First-principles data

LaAuCd (P-62m) was studied in linear response in r2SCAN, where its electron-phonon coupling constant λ equals 0.57.
Within r²SCAN, MoGeSi (I4mm) is found to have a formation energy from the elements of -0.26 eV per atom.
Within r2SCAN+rVV10, CsTlO (C2/m) is found to have a magnetization M of 0.00 μB per atom.
Within r²SCAN, Sc2Al (P-62m) is found to have a ρ_calc of 2.97 g cm⁻³, an energy above the convex hull of competing phases of 49 meV atom⁻¹, a cohesive energy per atom of 4.21 eV per atom and an electronic density of states at the Fermi level N(E_F) of 0.62 per eV per atom.
Within GGA-PBE, YTi₂VGe (P4/nmm) is found to have a V/N of 18.9 Å3/atom.
Cs₂Pt₃Se₄ (Fmmm) was studied in r²SCAN, where its ρ_calc equals 7.19 g cm⁻³, its energy above the convex hull of competing phases equals -18 meV atom⁻¹ and its cohesive energy per atom equals 4.01 eV per atom.
NSe₂Br₃ (P2₁/m) was studied in r2SCAN+D4, where its magnetization M equals 0.00 μB per atom.
indium(III) phosphide (-1.5% uniaxial strain along [001]) was studied in PBE+D3, where its CBM effective mass equals 0.05 mₑ. Experiment gives unstrained InP (F-43m) an electron mass of 0.078 m_e (298 K).